Computed values

Zn$_{4}$Rh$_{2}$Ca (space group P4$_{2}$/mnm) by r2SCAN meta-GGA → 4d orbital population per Rh atom (occupied states) 9.0, centroid of the occupied Rh 4d PDOS (E$_{F}$ = 0) -1.98 eV, 3d orbital population per Zn atom (occupied states) 10, centroid of the occupied Zn 3d PDOS (E$_{F}$ = 0) -7.29 eV
C$_{20}$H$_{22}$CuO$_{4}$ (space group P$\bar{1}$) by r2SCAN+rVV10 → 3d orbital population per Cu atom (occupied states) 9.2, mean energy of the filled copper 3d states measured from the valence band edge -2.39 eV, 1s orbital population per H atom (occupied states) 0.7, mean energy of the filled hydrogen 1s states measured from the valence band edge -5.30 eV, 2p orbital population per C atom (occupied states) 2.8, mean energy of the filled carbon 2p states measured from the valence band edge -5.26 eV
La2Pd3CuSi4 (space group P-4m2) by r2SCAN meta-GGA → 5d orbital population per La atom (occupied states) 2.3, centroid of the occupied La 5d PDOS (E$_{F}$ = 0) -2.61 eV, 4f orbital population per La atom (occupied states) 0.2, centroid of the occupied La 4f PDOS (E$_{F}$ = 0) -2.01 eV, 4d orbital population per Pd atom (occupied states) 9.2, centroid of the occupied Pd 4d PDOS (E$_{F}$ = 0) -4.07 eV
SnRh$_{5}$Mg$_{2}$B$_{2}$ (space group P4/mbm) by r2SCAN meta-GGA → 2p orbital population per B atom (occupied states) 2.5, centroid of the occupied B 2p PDOS (E$_{F}$ = 0) -4.69 eV
SnGa$_{4}$Pd$_{3}$Ba$_{2}$ (space group P$\bar{4}$m2) by r2SCAN meta-GGA → 5p orbital population per Ba atom (occupied states) 5.9, centroid of the occupied Ba 5p PDOS (E$_{F}$ = 0) -13.43 eV, 4d orbital population per Pd atom (occupied states) 9.4, centroid of the occupied Pd 4d PDOS (E$_{F}$ = 0) -3.09 eV, 4s orbital population per Ga atom (occupied states) 1.4, centroid of the occupied Ga 4s PDOS (E$_{F}$ = 0) -6.11 eV
CdZn$_{2}$P$_{2}$O$_{8}$ (space group P$\bar{1}$) by r2SCAN meta-GGA → 4d orbital population per Cd atom (occupied states) 9.9, mean energy of the filled cadmium 4d states measured from the valence band edge -6.66 eV, 3d orbital population per Zn atom (occupied states) 10, mean energy of the filled zinc 3d states measured from the valence band edge -4.08 eV, 3p orbital population per P atom (occupied states) 1.0, mean energy of the filled phosphorus 3p states measured from the valence band edge -5.29 eV
InAuBa (space group P$\bar{6}$m2) by r2SCAN meta-GGA → 5p orbital population per Ba atom (occupied states) 6.0, centroid of the occupied Ba 5p PDOS (E$_{F}$ = 0) -13.84 eV, 5d orbital population per Au atom (occupied states) 9.7, centroid of the occupied Au 5d PDOS (E$_{F}$ = 0) -4.46 eV, 5s orbital population per In atom (occupied states) 1.6, centroid of the occupied In 5s PDOS (E$_{F}$ = 0) -5.31 eV
Rb3NpF7 (space group Cm) by r2SCAN+U → 2p orbital population per F atom (occupied states) 5.6, mean energy of the filled fluorine 2p states measured from the valence band edge -3.22 eV